Simulation summary

Task: estimate the r2SCAN meta-GGA result for Ag3Sn co-doped with Cu (7 of 18 Ag sites) and Ga (2 of 6 Sn sites) (remark: it fails the test of stability).
Answer: volume change on forming from the elements -6.18 %, heat of formation 0.0235 eV/atom and energy above competing phases 0.069 eV/atom

Q: What does r2SCAN meta-GGA give for CuGa2 with Co substituted for 1 of the 7 Cu atoms?
A: The volume change on forming from the elements is -9.38 %, the heat of formation is -0.0933 eV/atom and the energy above competing phases is 0.0089 eV/atom.

Q: What does r2SCAN meta-GGA give for bulk PdAl2?
A: The volume change on forming from the elements is 9.94 %, the heat of formation is -184.5 kJ/mol and the energy above competing phases is 11.4 kJ/mol.

Task: estimate the r2SCAN meta-GGA result for AgAl with Sb on 3 of 10 Al sites (remark: it fails the test of stability).
Answer: volume change on forming from the elements -2.07 %, heat of formation 0.0858 eV/atom and energy above competing phases 0.18 eV/atom

Task: estimate the r2SCAN meta-GGA result for bulk Au4Al.
Answer: volume change on forming from the elements -1.32 %, heat of formation -102.5 kJ/mol, energy above competing phases -6.0 kJ/mol, Young's modulus 61.2 GPa, bulk modulus 142 GPa and shear modulus 21 GPa

Q: What does r2SCAN meta-GGA give for bulk CoSb?
A: The volume change on forming from the elements is -17.4 %, the heat of formation is -8.00 kJ/mol, the energy above competing phases is 11.2 kJ/mol, the Young's modulus is 147 GPa, the bulk modulus is 100 GPa and the shear modulus is 59 GPa.

Task: estimate the r2SCAN meta-GGA result for Pd5In3 with Bi substituted for 6 of the 12 In atoms (remark: it fails the test of stability).
Answer: volume change on forming from the elements -13.8 %, heat of formation -0.389 eV/atom and energy above competing phases 0.069 eV/atom

Q: What does r2SCAN meta-GGA give for Cu3Sn with Sb substituted for 5 of the 10 Sn atoms?
A: The volume change on forming from the elements is -10.72 %, the heat of formation is 0.0466 eV/atom and the energy above competing phases is 0.0596 eV/atom.

Q: What does r2SCAN meta-GGA give for AuSn with Cu on 5 of 10 Au sites and Pb on 5 of 10 Sn sites?
A: The volume change on forming from the elements is -0.443 %, the heat of formation is -0.0629 eV/atom and the energy above competing phases is 0.033 eV/atom.

Q: What does r2SCAN meta-GGA give for Ni13In9 with Cu on 4 of 13 Ni sites and Al on 4 of 9 In sites?
A: The volume change on forming from the elements is -10.4 %, the heat of formation is -0.272 eV/atom and the energy above competing phases is 0.076 eV/atom.

Q: What does r2SCAN meta-GGA give for Ag3Sn co-doped with Au (9 of 18 Ag sites) and Al (1 of 6 Sn sites)?
A: The volume change on forming from the elements is -4.37 %, the heat of formation is -0.0763 eV/atom and the energy above competing phases is 0.0482 eV/atom.

Task: estimate the r2SCAN meta-GGA result for Cu9In4 co-doped with Ni (11 of 36 Cu sites) and Zn (6 of 16 In sites) (remark: it fails the test of stability).
Answer: volume change on forming from the elements -7.85 %, heat of formation -0.0632 eV/atom and energy above competing phases 0.0574 eV/atom

Task: estimate the r2SCAN meta-GGA result for Cu2Al3 co-doped with Pd (2 of 8 Cu sites) and In (2 of 12 Al sites).
Answer: volume change on forming from the elements 0.46 %, heat of formation -0.3056 eV/atom and energy above competing phases 0.0404 eV/atom

Task: estimate the r2SCAN meta-GGA result for Cu9Al4 with Ni substituted for 12 of the 36 Cu atoms (remark: it fails the test of stability).
Answer: volume change on forming from the elements -5.07 %, heat of formation -0.322 eV/atom and energy above competing phases 0.052 eV/atom

Task: estimate the r2SCAN meta-GGA result for Ni2In with Sn substituted for 4 of the 8 In atoms.
Answer: volume change on forming from the elements -15.0 %, heat of formation -0.0849 eV/atom and energy above competing phases 0.099 eV/atom

Q: What does r2SCAN meta-GGA give for Cu11Sb3 co-doped with Zn (4 of 22 Cu sites) and In (2 of 6 Sb sites)?
A: The volume change on forming from the elements is -9.39 %, the heat of formation is 0.0362 eV/atom and the energy above competing phases is 0.1027 eV/atom.